MgLaAu₂Zn₂ (C2/m, no. 12)
functional: r²SCAN
volume of the conventional unit cell (Z = 2): 245.5 Å³